Computed values

With GGA-PBEsol, we obtain for tetragonal AlCu4Zn3 [I4/mmm] a cell volume (16 atoms) of 198.7 Å³.
With r²SCAN, we obtain for cubic BeS4Zn3 [P-43m] a cell volume of 145.5 Å³, a number of atoms in the cell of 8 and a volume per atom of 18.19 Å³.
With r²SCAN, we obtain for FeNiPt2 [I4/mmm] a cell volume (Z = 2) of 108.1 Å³ and a volume per atom of 13.51 Å³.
With DFT-LDA, we obtain for trigonal AlB3N2P2 [P3m1] a cell volume (8 atoms) of 90.03 Å³.
With r²SCAN, we obtain for monoclinic Ga2H4K3MnO10 [Cm] a cell volume of 593.6 Å³, a number of formula units Z of 2 and a volume per atom of 14.84 Å³.
With BLYP, we obtain for BaCo2Ge2 [I4/mmm] a cell volume (10 atoms) of 208.9 Å³ and a volume per atom of 20.89 Å³.
With DFT-LDA, we obtain for monoclinic CGe3Si4Sn2 [Cm] a cell volume of 416.2 Å³, a number of formula units Z of 2 and a volume per atom of 20.81 Å³.
Calculations on triclinic Al12CoNi [P-1] with GAM yield a cell volume of 203.0 Å³ and a number of formula units Z of 1.
With r²SCAN, we obtain for tetragonal F2Fe2O4Sr3 [I4/mmm] a cell volume of 306.4 Å³ and a number of formula units Z of 2.
With MACE-MPA-0 (machine-learned potential), we obtain for rhombohedral Al4Cu2Fe [R-3m] a cell volume (hexagonal axes, 21 atoms) of 286.8 Å³.
Calculations on tetragonal Ba2O9Ru3Sr [P4/mmm] with MACE-MPA-0 (machine-learned potential) yield a cell volume of 197.1 Å³, a number of formula units Z of 1 and a volume per atom of 13.14 Å³.
Calculations on trigonal ordered Hg0.25Zn0.75S [P3m1] with Stillinger-Weber (force field) yield a cell volume (8 atoms) of 168.5 Å³ and a volume per atom of 21.06 Å³.